Crystal & Space group & System & Functional & Remark & Result \\
\hline
Ag$_2$Cl$_6$MnSr & R$\bar{3}$, #148 & - & r2SCAN+U+rVV10 shifted to the HSE06 gap & - & onset of direct absorption at 1 per μm 5.23 eV; calculated onset above band gap 0.72 eV; onset of direct absorption at 10 per μm 6.24 eV; direct absorption at 589 nm 0.00 per μm; efficiency of an ideal solar cell 0.5 μm thick by direct absorption 0.0 % \\
C$_9$H$_{10}$ClCuNO$_3$P & P$\bar{1}$, #2 & - & r2SCAN+rVV10 & - & energy above hull 311 meV/atom; cohesive energy 4.71 eV/atom; density 1.85 g/cm³ \\
YTa6C3S6 & C2/m & (101) surface, ending in 3 S over YTa6C3 & DFT (r2SCAN) & - & surface energy 1.01 J/m² \\
AgF$_5$InLi & C2/c, #15 & - & DFT (r2SCAN) & - & mean Bader basin volume (Li) 3.0 Å³; mean Bader basin volume (Ag) 21.1 Å³; mean Bader basin volume (In) 11.0 Å³; mean Bader basin volume (F) 15.7 Å³ \\
Br$_6$Cu$_2$Te & R$\bar{3}$, #148 & ultrathin sheet, 1-layer slab & HSE06+D3 & - & cleavage energy 0.17 J/m² \\
AlBiO$_6$Zn$_2$ & R3, #146 & - & DFT (LDA) & doubtful: it includes the strain energy of another functional's geometry & energy of formation -1.93 eV per atom \\
Li$_2$Te(111) (Fm$\bar{3}$m)/SnO$_2$(100) (P4$_2$/mnm) junction, fit 2 & - & - & r2SCAN+rVV10 & - & work of separation 0.591 J/m²; shortest distance across 1.88 Å; interface dipole -1.61 eV \\
ordered Sb$_2$Se$_{1.5}$S$_{1.5}$ & P2$_1$/m, #11 & (10$\bar{1}$)-oriented surface, Se-terminated, with Se beneath, from the bulk band edges & hybrid DFT (HSE06) & - & surface ionization energy 6.04 eV \\
OSn$_2$Ti$_6$ & Fm$\bar{3}$m, #225 & (111)-oriented surface, slab thickness = 19.1 Å & DFT (r2SCAN) & - & mean distance to the nearest neighbour 2.296 Å; distance between the film's outermost nuclei 17.35 Å; shortest distance between two atoms 2.047 Å \\
AuCu$_4$In & F$\bar{4}$3m, #216 & - & DFT (r2SCAN) & - & elastic constant (C11) 164 GPa; elastic constant (C12) 119 GPa; elastic constant (C44) 37.7 GPa \\
SiTe$_2$Y$_3$ & Immm, #71 & - & r2SCAN+rVV10 & metallic, and in good metals electrons carry most of the heat & electronic thermal conductivity by Wiedemann Franz at 300 K (r2SCAN) 29 W/(m K); bulk over shear modulus 1.59; longitudinal sound speed 4.75 km/s; transverse sound speed 2.78 km/s; mean sound speed 3.08 km/s; Debye temperature 303 K; minimum lattice thermal conductivity 0.63 W/(m K) \\
Ni$_4$P$_4$Ti$_3$ & Immm, #71 & - & DFT (r2SCAN) & - & plasma frequency 2.75 eV; rms Fermi velocity 2.52 ×10⁵ m/s; resistivity times mean free path 17.4 ×10⁻¹⁶ Ω m²; lowest plasma frequency 2.49 eV; highest plasma frequency 2.96 eV; resistivity times mean free path along best axis 14.8 ×10⁻¹⁶ Ω m² \\
Cu$_2$O$_5$Tm$_2$ & Pna2$_1$, #33 & - & r2SCAN+U & 4f levels left out & energy above hull 17 meV/atom; density 8.03 g/cm³; net moment without 4f moments 0.00 μB per formula unit \\
Y2Fe5C4 & Fmmm & - & DFT (r2SCAN) & - & volume 11.0 Å³ per atom \\
FeRe$_5$ & Cmmm, #65 & - & EV93 & - & density of states within about 0.2 eV of the Fermi level 0.848 states/eV per atom; spin polarisation near the Fermi level -2.03 %; largest spin moment on one atom 1.849 μB \\
InLaRh & P$\bar{6}$2m, #189 & - & DFT (r2SCAN) & - & superconducting temperature at other mu star (0.10) 4.2 K; superconducting temperature at other mu star (0.16) 2.4 K \\